Simulation summary

* AgAsTeO₆ [No. 163]: HSE calculated band gap 2.11 eV
* C₁₅H₁₆O₄ [No. 4]: HSE calculated band gap 4.22 eV
* SrAg₄Sb₂ [No. 166]: HSE calculated band gap 0.00 eV
* LiScTe₂ [No. 166]: HSE calculated band gap 1.25 eV
* Ba2Nb2O7 [C2/m], -1.5% uniaxial strain along [010]: GW (G0W0@PBEsol) calculated band gap 5.74 eV
* K₂FeNp₃O₁₂ [No. 12]: r²SCAN calculated band gap 0.67 eV
* CsPO₂Cl₂ [No. 62]: HSE calculated band gap 6.33 eV
* MgCdGe₂P₄ [No. 82]: HSEsol calculated band gap 2.05 eV
* U₃O₇F [No. 38]: HSE calculated band gap 3.09 eV
* C₁₃H₁₉BO₃ [No. 2]: HSE calculated band gap 5.01 eV
* K₂CsOI [No. 123]: HSE12s calculated band gap 1.73 eV
* RbPSe₆ [No. 29], at the r2SCAN+rVV10 geometry: DD-RSH-CAM with spin-orbit coupling calculated band gap 3.02 eV